Simulation summary

| Compound | Symmetry | Method | Remark | Formation energy per atom [eV/atom] | expt. |
|---|---|---|---|---|---|
| ordered W0.75Mo0.25 | Cmmm, orthorhombic | DFT-LDA | doubtful: it includes the strain energy of another functional's geometry | 0.01 | - |
| Eu3S4 | I-43d | vdW-DF2 | - | -2.10 | - |
| Ti2RhPtZn2 | P-6m2 | rev-vdW-DF2 | - | -0.58 | - |
| CaCu3O(PO4)3 | P2_1/m, monoclinic | r2SCAN meta-GGA | - | -1.81 | - |
| ordered LuIn0.5Ga0.5CO | P3m1, trigonal | r2SCAN meta-GGA | - | -1.44 | - |
| Ni8Si | I4/mmm, tetragonal | r2SCAN meta-GGA | - | -0.17 | - |
| Hf3CN | R3m, rhombohedral | DFT (PBEsol) | - | -1.21 | - |
| BaFeCl4 | I4122 | r2SCAN+U+rVV10 | - | -2.00 | - |
| BeCoAlO4 | Pnma, orthorhombic | r2SCAN meta-GGA | - | -2.48 | - |
| millerite (NiS) | R3m | r2SCAN meta-GGA | - | -0.45 | formation enthalpy -84.868 kJ/mol (millerite, 298.15 K) |
| Ca2BeN2 | I4/mmm, tetragonal | r2SCAN meta-GGA | - | -1.16 | - |
| Na6PO5Br | F-43m, cubic | MACE-MPA-0 (machine-learned potential) | - | -1.99 | - |
| ZnBeSi2N4 | Pc | r2SCAN+rVV10 | - | -1.21 | - |
| TaW2Cu | Fm-3m | BEEF-vdW | - | 0.46 | - |
| SrHgBi | P6_3mc, hexagonal | r2SCAN meta-GGA | doubtful | -0.61 | - |
| SrAg4As2 | R-3m | r2SCAN meta-GGA | - | -0.38 | - |